Simulation summary

O$_{6}$PbTaTlZr (Aem2) was studied in HSE06, where its unit cell volume (40 atoms) equals 555.2 Å³. Within r2SCAN, BaMg$_{2}$STe$_{2}$ (Imm2) is found to have a unit cell volume (12 atoms) of 356.7 Å³. Bi$_{2}$S$_{5}$Sn$_{2}$ (P$\bar{3}$m1) was studied in r²SCAN+rVV10, where its unit cell volume (Z = 1) equals 227.9 Å³. demicheleite-(Cl) (BiSCl) (Pnma) was studied in PBE+D3(BJ), where its unit cell volume equals 303.3 Å³ and its number of formula units Z equals 4.